With PBEsol+DMFT at 600 K, we obtain for FeCl2 in No. 12 a magnetic-ion contribution to the states at the poorer edge of that gap of 95 %. Calculations on SrMnO3 in Pm-3m (double counting: following, kelvin: 600) with PBEsol+DMFT at 600 K yield a magnetic-ion contribution to the states at the poorer edge of that gap of 58 %. Calculations on VOBr2 in No. 44 (double counting: following, kelvin: 600) with PBEsol+DMFT at 600 K yield a magnetic-ion contribution to the states at the poorer edge of that gap of 77 %. Calculations on Fe2RuO3Cl4 in Immm (double counting: following, kelvin: 600) with PBEsol+DMFT at 600 K yield a magnetic-ion contribution to the states at the poorer edge of that gap of 0.0 %.